AgCu2PS4 (space group Pmn21), +2.4% uniaxial strain along [010] / BEEF-vdW / V/N: 20 A^3/atom
ZrNbMo2Si2 (space group Pmn21, orthorhombic) / vdW-DF-cx (remark: doubtful: it includes the strain energy of another functional's geometry) / formation enthalpy: -0.6 eV atom⁻¹
VCrPt4 (space group Pmmn, orthorhombic) / GGA-PBEsol / computed energy band gap: 0.0 eV
Ca4Rh7Sn6 (space group Im-3m, cubic) / r²SCAN / Ca 3d contribution to N(E_F) in states per eV per Ca atom: 0.18 / Rh 4d contribution to N(E_F) in states per eV per Rh atom: 0.31 / Sn 5s contribution to N(E_F) in states per eV per Sn atom: 0.018 / Sn 5p contribution to N(E_F) in states per eV per Sn atom: 0.38
amorphous Si3N4, Ir on Si's site, mean over sites / HSE (remark: this method failed its lab check in oxides; a learned potential made the glass) / effective correlation energy U for charge state 0: 0.84 eV / effective correlation energy U for charge state -1: 1.24 eV / effective correlation energy U for charge state -2: 0.68 eV
AuHg2GaS4 (space group I-42m, tetragonal) / BLYP / lowest zone-centre optic mode frequency (negative when imaginary): -25.09 1/cm
BaY2O4 (space group Pnma, orthorhombic), Ba interstitial (Ba_i) / HSE (remark: further charges may be stable) / zero-phonon line energy E_ZPL for capture of a hole by the defect with charge +1: 4.45 eV / reorganisation energy λ for hole capture by a centre of charge +1: 0.71 eV / mean energy of the phonons coupled to hole capture by a centre of charge +1: 50 meV / classical barrier for nonradiative hole capture in charge state +1: 4.98 eV / luminescence peak if a centre of charge +1 captures a hole radiatively: 3.75 eV / full width at half maximum of the emission band at 300 K for hole capture at charge +1: 0.51 eV
RbCaSbCl6 (space group P312, trigonal) / PET-OMat-S (machine-learned potential) / V/N: 35 A^3/atom